Computed values

We ran MACE-MPA-0 (machine-learned potential) on Ta₅W₄Pt [No. 123] and found that its unit-cell volume (10 atoms) is 170.5 Å³ and its volume per atom is 17.05 Å³.

When AlSc₂InN₄ [No. 139] is calculated with GGA-PBE, the unit cell volume is 180.2 Å³ and the number of formula units Z is 2.

When KRbSnCl₆ [No. 156] is calculated with GGA-PBEsol, the unit cell volume (Z = 1) is 258.7 Å³.

We ran r²SCAN on cesium tetrafluoroaurate [No. 119] and found that its volume of the unit cell is 331.7 Å³, its number of formula units Z is 2 and its volume per atom is 27.64 Å³.

We ran r²SCAN on Pd₂₇Te₅ [No. 216] and found that its unit-cell volume (Z = 4) is 2056 Å³.

When KHO [No. 4] is calculated with r²SCAN, the cell volume V is 81.51 Å³ and the number of formula units Z is 2.

When CdB2O4 [Aea2] is calculated with r2SCANh, the volume of the conventional unit cell is 296.8 Å³ and the number of atoms in the cell is 28.

We ran HISS on KLu₂FeO₆ [No. 148] and found that its unit cell volume (hexagonal axes) is 406.2 Å³ and its number of formula units Z is 3.

We ran PET-OMat-S (machine-learned potential) on CoAg₃Au₃In₅ [No. 156] and found that its unit-cell volume is 269.1 Å³ and its number of atoms in the cell is 12.

When RbGaH4 [I-4m2] is calculated with GGA-PBEsol, the conventional cell volume is 196.8 Å³ and the number of atoms in the cell is 12.

When RbO₄Cl [No. 121] is calculated with MS2, the unit cell volume is 235.1 Å³ and the number of formula units Z is 2.

When ZnCdSe₂ [No. 8] is calculated with LDA+U, the volume of the unit cell is 383.2 Å³ and the number of atoms in the cell is 16.